Calculated properties

Formula & Space group & Method & Result \\
\hline
TaAl2 & P6222 & r2SCAN+SOC & unit cell volume 149.2 Å³; number of formula units Z 3; volume per atom 16.57 Å³ \\
HfZr2TiO8 & Cm & PET-MAD-S 1.6 (machine-learned potential) & volume of the unit cell (24 atoms) 325.1 Å³ \\
K6PuO6 & R-3 & r2SCAN+U & volume of the unit cell (hexagonal axes) 729.7 Å³; number of atoms in the cell 39 \\
CaSeO4 & Cmce & r²SCAN & unit cell volume 662.4 Å³; number of atoms in the cell 48; volume per atom 13.80 Å³ \\
LaAg5S4 & C2/m & PET-OMAD-S (machine-learned potential) & cell volume V (Z = 2) 420.2 Å³ \\
Co2NiIn7 & I4/mmm & r²SCAN & cell volume (40 atoms) 788.8 Å³; volume per atom 19.72 Å³ \\
SrMg & Pm-3m & GGA-PBE & unit cell volume (2 atoms) 73.26 Å³; volume per atom 36.63 Å³ \\
Ti3CrC4 & R-3m & SevenNet-0 (machine-learned potential) & cell volume (hexagonal axes, 24 atoms) 232.4 Å³ \\